Computed values

1. LaInO (P4/nmm), temperature: 300: Boltzmann equation in r²SCAN mode-averaged phonon linewidth normalized by frequency at 300 K with the r2SCAN meta-GGA 7.0 %, off-diagonal fraction κOD/κL at 300 K (BTE, r2SCAN) 4.29 %